Simulation summary

NH<sub>4</sub>CuPO<sub>4</sub>·H<sub>2</sub>O (No. 31) / r2SCAN+U+rVV10 / Curie Weiss temperature 3.5 K